{"compound": "Cu3Au-type Pt3Ti", "method": "DFT (r2SCAN)", "high-energy cut-off of the phonon spectrum [meV]": 32}
{"compound": "D022 Pd3Nb", "method": "DFT (r2SCAN)", "high-energy cut-off of the phonon spectrum [meV]": 28}
{"compound": "Au5Sr", "space_group": "P6/mmm", "method": "PBEsol+SOC", "high-energy cut-off of the phonon spectrum [meV]": 24}
{"compound": "V3B2", "space_group": "P4/mbm", "method": "DFT (r2SCAN)", "high-energy cut-off of the phonon spectrum [meV]": 96}
{"compound": "SrPdIn2", "space_group": "Cmcm", "method": "DFT (r2SCAN)", "high-energy cut-off of the phonon spectrum [meV]": 20}
{"compound": "V2NbC", "space_group": "Cmcm", "method": "DFT (r2SCAN)", "high-energy cut-off of the phonon spectrum [meV]": 72}
{"compound": "wurtzite MgSe", "space_group": "P6_3mc", "system": "n-type carriers", "method": "PBEsol on HSE06 bands", "high-energy cut-off of the phonon spectrum [meV]": 43}
{"compound": "chalcopyrite SnCdP2", "space_group": "I-42d", "system": "n-type carriers", "method": "PBEsol on HSE06 bands", "high-energy cut-off of the phonon spectrum [meV]": 44}